Computed values

compound; space group; method; result
K₃TlF₄; Pm3̄m, no. 221; r2SCAN; E_f -2.6 eV atom⁻¹
ZnInCrSe4; Imma; r2SCAN; "distance to the convex hull 43 meV/atom; atomization energy per atom 3.26 eV atom⁻¹; crystal density 5.68 g/cc"